{"formula": "Ba2YRhO6", "sg": "Fm-3m", "xc": "DFT-r2SCAN", "Curie point [K]": 257, "magnetic transition temperature from mean-field theory (MFT) [K]": 328, "asymptotic Curie temperature [K]": 328, "spin-wave bandwidth [meV]": 119}
{"formula": "Cs2F5MoO", "sg": "#107", "xc": "DFT-HSE06", "minimum optical phonon frequency ω_min at the Γ point (imaginary modes negative) [cm-1]": 23.60}
{"formula": "BiF3In2O3(001) surface", "sg": "#2", "xc": "DFT-r2SCAN", "surface IP [eV]": 4.93}
{"formula": "Bi1.25Gd0.75Sn2O7", "sg": "#227", "case": "chemically disordered alloy", "xc": "DFT-HSE06", "remark": "The cell didn't keep the structure that is given, since the atoms of one kind of site moved 0.25 Å together, so its values are those of a distorted form", "calculated VBM–CBM gap [eV]": 4.34}
{"formula": "GaPO2S2", "sg": "C2", "xc": "DFT-r2SCAN", "largest longitudinal piezoelectric stress constant [C m⁻²]": 0.27, "largest longitudinal piezoelectric modulus d [pC/N]": 5.4, "largest piezoelectric shear constant d [pC/N]": 13.7, "abs(d_h) [pC/N]": 2.0, "max. longitudinal piezo voltage constant g [mV m/N]": 86.2, "maximum k_t² [%]": 1.7}
{"formula": "ScGeTaO6", "sg": "P42nm", "case": "at 600 K", "xc": "DFT-r2SCAN", "cubic anharmonicity of the forces at classical thermal amplitudes as a percentage of the harmonic term": 19, "percent 4-phonon contribution to τ⁻¹ of heat-carrying phonons": 8, "tunnelling contribution as a percentage of thermal conductivity": 17}
{"formula": "BrHK2O", "sg": "#11", "case": "O(i), in the growth limit that most favours this defect", "xc": "r2SCAN with HSE06 band edges", "defect formation energy at mid-gap [eV]": 1.89}
{"formula": "ZnInAsTe", "sg": "R3m", "case": "electrons", "xc": "HSE06+SOC", "max. power factor/τ (T = 300 K) [×10¹⁰ W/(m K² s)]": 0.99, "max. power factor/τ (T = 600 K) [×10¹⁰ W/(m K² s)]": 2.7, "max. power factor/τ (T = 900 K) [×10¹⁰ W/(m K² s)]": 5.0}
{"formula": "TaNbNiP (tantalum niobium nickel phosphide)", "sg": "#11", "xc": "DFT-r2SCAN", "P 3p orbital occupancy per atom": 3.7, "mean energy of the filled phosphorus 3p states measured from the Fermi level [eV]": -5.39}
{"formula": "V-Ni-Rh compound VNi6Rh", "sg": "#38", "xc": "DFT-r2SCAN", "m(V) [μB]": -0.75, "m(Rh) [μB]": 0.42}
{"formula": "LiCe(CN2)2", "sg": "P21/m", "xc": "DFT-r2SCAN", "principal component of the electric field gradient at the lithium site [×10²¹ V/m²]": 0.14, "lithium electric field gradient (EFG) asymmetry parameter": 0.58, "size of the Li NMR quadrupolar coupling C_Q [MHz]": 0.136, "highest NQR transition frequency for Li [MHz]": 0.072}
{"formula": "Sc-Zr-Sn compound ScZr3Sn2", "sg": "#115", "case": "Sb(Sn), sublattice concentration 1/8", "xc": "HISS", "density of states within about 0.4 eV of the Fermi energy [states/eV per atom]": 0.606}
{"formula": "Ca4NpN4 (calcium neptunium nitride)", "sg": "#12", "xc": "DFT-r2SCAN", "mean atomic volume [Å3/atom]": 16.9}
{"formula": "Re-Os compound ReOs3", "sg": "#221", "xc": "DFT-r2SCAN", "bulk modulus K [GPa]": 416}
{"formula": "beta-vanadium(V) oxide", "sg": "#11", "xc": "r2SCAN+D4", "κ_ph,a (300 K, r2SCAN BTE) [W m-1 K-1]": 6.40, "r2SCAN lattice thermal conductivity κ_L in the b direction at 300 K from the phonon Boltzmann equation [W m-1 K-1]": 11.06, "phonon thermal conductivity along the c axis at 300 K from r2SCAN Boltzmann transport calculations [W m-1 K-1]": 1.86, "fractional four-phonon contribution to the inverse lifetime of heat-carrying phonons at 300 K from Boltzmann transport theory at the r2SCAN level [%]": 8.0, "MFP below which phonons contribute 50% of κ_lat at 300 K (r²SCAN, BTE) [nm]": 17.9, "isotopically pure average lattice thermal conductivity at 300 K (r2SCAN, BTE) [W m-1 K-1]": 6.44, "expt.": "V2O5 (Pmmn): thermal conductivity = 4.4 W/(m K) (298 K)"}
{"formula": "ZrNiRhSi2", "sg": "I-4m2", "xc": "DFT-r2SCAN", "size of the Ni NMR quadrupolar coupling C_Q [MHz]": 4.59, "highest NQR transition frequency for Ni [MHz]": 2.30, "principal component of the electric field gradient at the rhodium site [×10²¹ V/m²]": 0.17, "rhodium electric field gradient (EFG) asymmetry parameter": 0.40, "principal component of the electric field gradient at the silicon site [×10²¹ V/m²]": -0.91, "silicon electric field gradient (EFG) asymmetry parameter": 0.06}
{"formula": "RbLiLa2Se4", "sg": "Cmcm", "xc": "r2SCAN+rVV10", "valence-band separation E_v1 − E_v2 [eV]": 0.00}
{"formula": "amorphous As-Se-Ge (35 at.% Se and 30 at.% Ge, balance As)", "xc": "DFT-r2SCAN", "remark": "a learned potential made the glass", "static relative permittivity": 15.269}
{"formula": "Hf2ZrB6 (hafnium zirconium boride)", "sg": "#191", "xc": "DFT-r2SCAN", "calculated band gap including spin-orbit coupling [eV]": 0.00}
{"formula": "Ta4AlGa", "sg": "I422", "xc": "PET-MAD-S 1.6 (machine-learned potential)", "elastic constant C44 [GPa]": 91.68, "ν_H": 0.280, "v_L (polycrystal) [km s⁻¹]": 4.603, "S-wave velocity of the polycrystalline material [km s⁻¹]": 2.545, "θ_D from elastic constants [K]": 329.3}
{"formula": "SbSe3Si", "sg": "#148", "xc": "r2SCAN+rVV10", "principal component of the electric field gradient at the antimony site [×10²¹ V/m²]": 3.77, "antimony electric field gradient (EFG) asymmetry parameter": 0.00, "size of the Sb NMR quadrupolar coupling C_Q [MHz]": 49.6, "highest NQR transition frequency for Sb [MHz]": 14.9, "principal component of the electric field gradient at the silicon site [×10²¹ V/m²]": -3.27, "silicon electric field gradient (EFG) asymmetry parameter": 0.00}
{"formula": "FeMoF5 (iron molybdenum fluoride)", "sg": "#15", "xc": "r2SCAN+U", "magnetisation μ_0M [T]": 0.12}
{"formula": "La-Zn-In compound La3Zn2In2", "sg": "#12", "xc": "DFT-r2SCAN", "heat of formation [eV atom⁻¹]": -0.49}
{"formula": "Tl3Ba2NpS6 (thallium barium neptunium sulfide)", "sg": "#12", "xc": "r2SCAN+rVV10", "E(VB) − E(VB−1) in the spin channel of the valence-band maximum [eV]": 0.31}